Computed values

crystal	space group	theory	result
PbMgSSe	P-4m2	HISS+SOC	conventional cell volume (8 atoms) 242.0 Å³
rhombohedral lutetium oxide chloride	R$\bar{3}$m, no. 166	rev-vdW-DF2	conventional cell volume (hexagonal axes, Z = 6) 330.5 Å³
α-GaPO4	P3121	PBE	conventional cell volume (Z = 3) 244.7 Å³
MnF4	Fdd2	r2SCAN+rVV10	conventional cell volume 441.2 Å³; number of formula units Z 8
monoclinic Hg$_3$Zn$_2$S$_3$Se$_2$	Cm, no. 8	Stillinger-Weber (force field)	conventional cell volume (20 atoms) 480.0 Å³; volume per atom 24.00 Å³
Ba15SrTi16O48	Imm2	r2SCAN+rVV10	conventional cell volume 2043 Å³; number of formula units Z 2; volume per atom 12.77 Å³
cubic Sc$_3$PbO	Pm$\bar{3}$m, no. 221	LDA	conventional cell volume 84.19 Å³; number of formula units Z 1
Ba5Bi3O	Fmmm	HSE06	conventional cell volume 2822 Å³; number of atoms in the cell 72
monoclinic Ti$_5$HfCN$_5$	Cm, no. 8	PBE	conventional cell volume (Z = 2) 242.3 Å³
tetragonal LaScV$_2$O$_8$	I$\bar{4}$m2, no. 119	HSE06	conventional cell volume 322.3 Å³; number of atoms in the cell 24
orthorhombic Y$_7$Rh$_2$Te$_2$	Imm2, no. 44	r²SCAN	conventional cell volume 595.3 Å³; number of atoms in the cell 22
CuVSSe	Pmm2	MACE-MPA-0 (machine-learned potential)	conventional cell volume 81.76 Å³; number of atoms in the cell 4
monoclinic Sn$_3$Te$_4$	C2/m, no. 12	HSE06	conventional cell volume (14 atoms) 456.1 Å³
Rb3Lu2ScPo6	C2/m	r²SCAN	conventional cell volume 919.2 Å³; number of formula units Z 2
monoclinic HfZrN$_2$	C2/m, no. 12	r²SCAN	conventional cell volume 282.8 Å³; number of formula units Z 6
Ti2N2O	Cc	r²SCAN	conventional cell volume 209.5 Å³; number of formula units Z 4; volume per atom 10.47 Å³
PtNi2Al	I-4m2	LDA	conventional cell volume 95.84 Å³; number of formula units Z 2; volume per atom 11.98 Å³
rhombohedral InAlO$_3$	R3, no. 146	PBEsol	conventional cell volume (hexagonal axes, Z = 6) 325.9 Å³
rhombohedral KScS$_2$	R$\bar{3}$m, no. 166	SevenNet-0+D3(BJ) (machine-learned potential)	conventional cell volume (hexagonal axes) 269.7 Å³; number of formula units Z 3; volume per atom 22.47 Å³
triclinic TiV$_2$MoO$_8$	P$\bar{1}$, no. 2	PBEsol	conventional cell volume (12 atoms) 122.2 Å³; volume per atom 10.19 Å³
tetragonal Rh$_4$NiAu	P4/mmm, no. 123	r2SCAN+rVV10	conventional cell volume (Z = 1) 82.17 Å³
NaCu2SiS2F3	P-4	HSE06	conventional cell volume (Z = 2) 361.1 Å³
MnCo2Pb3	Cmmm	r2SCAN+rVV10	conventional cell volume 245.6 Å³; number of atoms in the cell 12
orthorhombic LiB$_3$C	Pnma, no. 62	r²SCAN	conventional cell volume 155.8 Å³; number of atoms in the cell 20